When HfSnO3 in R-3 is calculated with r2SCAN meta-GGA, the volume of the unit cell (hexagonal axes) is 540.3 Å³, the number of formula units Z is 6 and the volume per atom is 18.01 Å³. When CaLa2Ni2 in Cmmm is calculated with r2SCAN+rVV10, the conventional cell volume (10 atoms) is 262.0 Å³. We ran r2SCAN meta-GGA on CaMg5N6O2Ta2 in P4bm and found that its volume of the unit cell (32 atoms) is 340.2 Å³ and its volume per atom is 10.63 Å³. We ran optPBE-vdW on SnSi4Ge2C in Pm and found that its cell volume V is 161.4 Å³, its number of formula units Z is 1 and its volume per atom is 20.18 Å³. When BiMg2N4Sb in I-4m2 is calculated with MACE-MPA-0 (machine-learned potential), the cell volume V (Z = 2) is 208.0 Å³. We ran r2SCAN meta-GGA on Si8Ti3Zr in Amm2 and found that its volume of the conventional unit cell is 356.8 Å³, its number of atoms in the cell is 24 and its volume per atom is 14.87 Å³. We ran r2SCAN meta-GGA on N4SrZr3 in R-3m and found that its unit cell volume (hexagonal axes) is 317.3 Å³ and its number of formula units Z is 3. We ran SevenNet-0 (machine-learned potential) on AsIn6P3Sb2 in Pm and found that its unit-cell volume (12 atoms) is 361.2 Å³. We ran vdW-DF-cx on Mo4NbW in Cmmm and found that its volume of the conventional unit cell is 189.4 Å³ and its number of formula units Z is 2. We ran r2SCAN meta-GGA on Pt3In2 in P63/mmc and found that its unit-cell volume (Z = 4) is 377.2 Å³. When BN in P42/mnm is calculated with r2SCAN meta-GGA, the cell volume V (8 atoms) is 49.35 Å³. We ran r2SCAN+U+rVV10 on CrMoF7 in P1 and found that its volume of the conventional unit cell is 945.4 Å³ and its number of formula units Z is 8.